According to HSE06, In4AsPBi2 (I-4) has a conventional cell volume (16 atoms) of 513.1 Å³.
According to r2SCAN, Al$_3$FeHf$_3$Ge$_2$ (P$\bar{6}$2m, hexagonal) has a conventional cell volume (Z = 1) of 148.6 Å³.
According to r2SCAN+U, MoMn$_2$MgO$_6$ (R$\bar{3}$, rhombohedral) has a conventional cell volume (hexagonal axes, Z = 6) of 661.8 Å³.
At the rMS-RPBEl level, ordered Zn$_{0.5}$Cd$_{0.5}$Se$_{0.5}$Te$_{0.5}$ (R3m, rhombohedral) shows a conventional cell volume (hexagonal axes) of 352.1 Å³ and a number of atoms in the cell of 12.
At the SevenNet-0 (machine-learned potential) level, ordered GaP$_{0.5}$As$_{0.25}$Sb$_{0.25}$ (P$\bar{4}$2m, tetragonal) shows a conventional cell volume (8 atoms) of 186.3 Å³ and a volume per atom of 23.29 Å³.
At the optB86b-vdW level, CuRh$_2$Hf$_3$ (P4/mmm, tetragonal) shows a conventional cell volume (Z = 1) of 101.5 Å³.
At the r2SCAN level, rock-salt GaN (Fm-3m) shows a conventional cell volume (Z = 4) of 75.29 Å³.
At the PET-OMat-S (machine-learned potential) level, AlMoNbTi (P4mm, tetragonal) shows a conventional cell volume (Z = 1) of 66.48 Å³ and a volume per atom of 16.62 Å³.